Computed values

Formula  Space group  Method  Result
BrClLi<sub>2</sub>  No. 74  PBEsol  unit cell volume 577.4 Å³; number of formula units Z 8
In3GaAlSb5  R3m  LDA  unit cell volume (hexagonal axes) 952.7 Å³; number of formula units Z 3
Co<sub>3</sub>CuPt<sub>4</sub>  No. 123  r2SCAN  unit cell volume 107.0 Å³; number of formula units Z 1
Cr<sub>9</sub>Si<sub>4</sub>Ti<sub>3</sub>  No. 6  PBE  unit cell volume 197.4 Å³; number of formula units Z 1; volume per atom 12.34 Å³
Br<sub>4</sub>S<sub>2</sub>Ti<sub>3</sub>  No. 8  r2SCAN  unit cell volume (18 atoms) 448.6 Å³
As<sub>3</sub>In<sub>4</sub>P  No. 8  PW91  unit cell volume 464.3 Å³; number of formula units Z 2
Ta2Rh3  Fdd2  PBEsol  unit cell volume (40 atoms) 607.0 Å³; volume per atom 15.18 Å³
DyCu2Si2  I4/mmm  PBEsol  unit cell volume 152.5 Å³; number of atoms in the cell 10
CsP<sub>2</sub>Re<sub>2</sub>  No. 139  PET-OMat-S (machine-learned potential)  unit cell volume (10 atoms) 232.0 Å³
LiAlTe2  I-42d  r2SCAN+rVV10  unit cell volume 474.4 Å³; number of atoms in the cell 16; volume per atom 29.65 Å³
Al<sub>2</sub>AsN  No. 123  LDA  unit cell volume (Z = 1) 53.31 Å³
BiCaMgSb  No. 129  r2SCAN+rVV10  unit cell volume (Z = 2) 229.0 Å³